{"compound": "PuOs2Si2", "space_group": "I4/mmm, no. 139", "method": "PET-OMat-S (machine-learned potential)", "unit cell volume (Z = 2) [Å³]": 169.9}
{"compound": "Ge2SnTe4", "space_group": "C2/m", "method": "r²SCAN", "unit cell volume [Å³]": 426.2, "number of atoms in the cell": 14, "volume per atom [Å³]": 30.44}